| Formula | Symmetry | Theory | Unit-cell volume [Å³] | Number of atoms in the cell |
|---|---|---|---|---|
| La2PCl2 | P-3m1 | r²SCAN+rVV10 | 143.1 | 5 |
| Pb3GeSn2 | Cm | r²SCAN | 435.0 | 12 |